Within DFT (LDA), Sb (space group Pm-3m) is found to have a cell volume of 28.40 Å³, a number of atoms in the cell of 1 and a volume per atom of 28.40 Å³. Zn4S3Se (space group P3m1) was studied in WC, where its cell volume (8 atoms) equals 159.5 Å³. Within mBEEF, Mn2C (space group I4/mcm) is found to have a cell volume of 107.0 Å³ and a number of atoms in the cell of 12. Within DFT-r2SCAN, V3MoC4 (space group I4/mmm) is found to have a cell volume of 297.8 Å³ and a number of atoms in the cell of 32. Cu2HgSnTeSe3 (space group Cm) was studied in HISS, where its cell volume (Z = 2) equals 413.9 Å³. Within PET-OMAD-S (machine-learned potential), HfTaC2 (space group P4/mmm) is found to have a cell volume (4 atoms) of 46.00 Å³. Within DFT-r2SCAN, Ba2RhPaO6 (space group Fm-3m) is found to have a cell volume of 594.0 Å³ and a number of formula units Z of 4. In2GaAs3 (space group Imm2) was studied in DFT-PBE, where its cell volume (Z = 2) equals 330.9 Å³. AgCd2GaS4 (space group Pmn21) was studied in DFT-r2SCAN, where its cell volume (Z = 2) equals 375.2 Å³ and its volume per atom equals 23.45 Å³. AgCuAl2Te4 (space group I-4) was studied in r2SCANh, where its cell volume equals 463.0 Å³ and its number of atoms in the cell equals 16. 4H-Si was studied in DFT-PBEsol, where its cell volume (8 atoms) equals 160.0 Å³. Within DFT-HSE06, Ti2SiGeO8 (space group Pmma) is found to have a cell volume of 226.2 Å³ and a number of formula units Z of 2. Within DFT (LDA), PbGeSi4 (space group Cm) is found to have a cell volume (Z = 2) of 266.5 Å³. AgNiSb2 (space group P-3m1) was studied in DFT-r2SCAN, where its cell volume equals 82.32 Å³ and its number of formula units Z equals 1. Cd2HgMgTe4 (space group Pmm2) was studied in MS-B86bl, where its cell volume equals 282.4 Å³ and its number of formula units Z equals 1. Within DFT-r2SCAN, SiSn (space group C2) is found to have a cell volume of 533.4 Å³ and a number of atoms in the cell of 20. kagome CoSn was studied in DFT-r2SCAN, where its cell volume (Z = 3) equals 99.66 Å³. AlPO3Se (space group P1) was studied in DFT-r2SCAN, where its cell volume (Z = 1) equals 108.0 Å³ and its volume per atom equals 18.00 Å³. Ag4Ga7Al (space group Amm2) was studied in DFT-PBEsol, where its cell volume equals 453.1 Å³ and its number of formula units Z equals 2. Within revTPSS, IrGe (space group P63/mmc) is found to have a cell volume of 63.52 Å³ and a number of atoms in the cell of 4. NaLi2S9 (space group Imm2) was studied in DFT-HSE06, where its cell volume equals 506.4 Å³ and its number of atoms in the cell equals 24. Within PBEsol+D3(BJ), bcc Ar (space group Im-3m) is found to have a cell volume of 76.63 Å³ and a number of atoms in the cell of 2. Zr3S (space group P6322) was studied in SevenNet-0 (machine-learned potential) (remark: doubtful: it relaxed to a cell whose proportions differ from the given one's by over 8%), where its cell volume equals 176.1 Å³ and its number of formula units Z equals 2. Within DFT-PBE, BaLaCd10 (space group Pmmm) is found to have a cell volume of 303.2 Å³ and a number of atoms in the cell of 12. RbZn2BO3Br2 (space group R32) was studied in SCAN, where its cell volume (hexagonal axes, 27 atoms) equals 626.9 Å³. Ba2FeTaO6 (space group Fm-3m) was studied in DFT-PBEsol (remark: not the ground state), where its cell volume (40 atoms) equals 526.1 Å³. Na2Ga2Se3Te (space group P3m1) was studied in rev-vdW-DF2, where its cell volume equals 454.3 Å³ and its number of formula units Z equals 2. In4AlP4Bi (space group Imm2) was studied in GFN1-xTB (tight binding), where its cell volume equals 554.6 Å³ and its number of atoms in the cell equals 20. Ga5P3As2 (space group R3m) was studied in PET-MAD-S 1.6 (machine-learned potential), where its cell volume (hexagonal axes) equals 636.5 Å³ and its number of formula units Z equals 3. GeSi2N4 (space group Cc) was studied in GFN1-xTB (tight binding), where its cell volume (28 atoms) equals 304.4 Å³. Within r2SCAN+rVV10, monoclinic Na2ZrCl6 is found to have a cell volume (Z = 2) of 439.0 Å³ and a volume per atom of 24.39 Å³. Within PET-OMat-S (machine-learned potential), CaNiO2 (space group P4/mmm) is found to have a cell volume of 47.42 Å³ and a number of formula units Z of 1.